Simulation summary

Within DFT-r2SCAN, the 119Sn Mössbauer spectrum of Ba2YSn2F11 in P32 is found to have a mean isomer shift against CaSnO3 or SnO2 of 3.41 mm/s.

Sn-119 Mossbauer data on C₂La₉Sn₃ in P3̄m1 was studied in DFT-r2SCAN, where its mean isomer shift against CaSnO3 or SnO2 equals 1.78 mm/s.

Within DFT-r2SCAN, Sn-119 Mossbauer data on CaFe₄Sn₆ in Fmm2 is found to have a mean isomer shift against CaSnO3 or SnO2 of 2.11 mm/s.

The 119Sn Mössbauer spectrum of MgCuSn2As4 in I-4 was studied in r²SCAN+rVV10, where its mean isomer shift against CaSnO3 or SnO2 equals 1.87 mm/s.

Sn-119 Mossbauer data on Ag₃La₂ScSn₄ in P4̄m2 was studied in DFT-r2SCAN, where its mean isomer shift against CaSnO3 or SnO2 equals 1.91 mm/s.

Within DFT-r2SCAN, the 119Sn Mössbauer spectrum of La2RuCu3Sn4 in P-4m2 is found to have a mean isomer shift against CaSnO3 or SnO2 of 1.79 mm/s.

Within r²SCAN+rVV10, Sn-119 Mossbauer data on ordered SnSe₀.₂₅S₀.₇₅ in Pm is found to have a mean isomer shift against CaSnO3 or SnO2 of 3.28 mm/s.

The 119Sn Mössbauer spectrum of Cu2AuSn4 in R-3m was studied in DFT-r2SCAN, where its mean isomer shift against CaSnO3 or SnO2 equals 2.30 mm/s.

Sn-119 Mossbauer data on ordered SnSe₀.₅S₁.₅ in R3̄m was studied in r²SCAN+rVV10, where its mean isomer shift against CaSnO3 or SnO2 equals 1.14 mm/s.

Within DFT-r2SCAN, Sn-119 Mossbauer data on MnSn in P6/mmm is found to have a mean isomer shift against CaSnO3 or SnO2 of 1.97 mm/s.